In2O2ClBr (space group Pmm2, orthorhombic) | SevenNet-0+D3(BJ) (machine-learned potential) | conventional cell volume 125.7 Å³ | number of formula units Z 1
Ir4NiAu (space group P4/mmm) | hybrid DFT (HSE06) | unit cell volume (6 atoms) 84.22 Å³
MgZn4S3Se2 (space group R3m, rhombohedral) | PBEsol+D3(BJ) | conventional cell volume (hexagonal axes) 615.8 Å³ | number of atoms in the cell 30
t-zirconium dioxide | DFT (PBEsol) | unit cell volume (6 atoms) 66.59 Å³
Cu2CdSiS4 (space group Pmn2_1, orthorhombic) | DFT (PBEsol) | volume of the conventional unit cell 298.7 Å³ | number of formula units Z 2
WPO5 (space group Pnma, orthorhombic) | DFT (PBEsol) | conventional cell volume 397.0 Å³ | number of atoms in the cell 28
SrLaPd2Sb2 (space group P-3m1, trigonal) | vdW-DF | unit cell volume (Z = 1) 168.1 Å³
Na4MnN2S (space group P4/mmm, tetragonal) | DFT (r2SCAN) | unit cell volume (8 atoms) 120.5 Å³ | volume per atom 15.06 Å³